DFT results

BaSn2Te3 in P-3m1, trigonal by r²SCAN -> volume of the conventional unit cell (Z = 2) 435.1 Å³
ThHf(CN2)N2 in Cmcm, orthorhombic by r²SCAN -> volume of the conventional unit cell 381.4 Å³, number of atoms in the cell 28
Cs2MgCl4 in I4/mmm, tetragonal by PET-OMAD-S (machine-learned potential) -> volume of the conventional unit cell 425.4 Å³, number of formula units Z 2
InGaSb2 in Pmn2_1, orthorhombic by PBE -> volume of the conventional unit cell 264.2 Å³, number of formula units Z 2, volume per atom 33.03 Å³
Cs2HfMo3O12 in C2/c, monoclinic by r²SCAN -> volume of the conventional unit cell (Z = 4) 1413 Å³
BaCo2Ge2 in I4/mmm, tetragonal by MACE-MPA-0 (machine-learned potential) -> volume of the conventional unit cell (Z = 2) 204.3 Å³
Li3Pt4Ge in I4/mmm, tetragonal by r²SCAN -> volume of the conventional unit cell (Z = 2) 206.9 Å³, volume per atom 12.93 Å³
Ra2CdO3 in Imm2, orthorhombic by r2SCAN+rVV10 -> volume of the conventional unit cell 241.8 Å³, number of atoms in the cell 12
Fe3GaSn2 in P6/mmm, hexagonal by PBEsol (remark: not the ground state) -> volume of the conventional unit cell (6 atoms) 97.53 Å³, volume per atom 16.25 Å³
In3AlSb4 in C2/m by r²SCAN -> volume of the conventional unit cell 432.1 Å³, number of formula units Z 2
Pd5ZnS in P4/mmm by r²SCAN -> volume of the conventional unit cell (Z = 1) 104.3 Å³, volume per atom 14.90 Å³
TiFeRhAl in P4_2/mmc, tetragonal by r²SCAN -> volume of the conventional unit cell (Z = 2) 104.2 Å³, volume per atom 13.02 Å³